Crystal	Symmetry	Method	ΔH_f [eV atom⁻¹]
BaPdHgIn	R3m	r2SCAN+SOC	-0.6